1. BaAgNpO5 (space group C2/c): r²SCAN E$_{CB2}$ − E$_{CB1}$ 0.00 eV, m$_h$ 4.0 m₀, DOS effective mass m*$_{DOS}$ (holes) 6.1 m₀, effective density of states for holes at T = 300 K 3.8e+20 per cm³, splitting of the top two valence bands 0.04 eV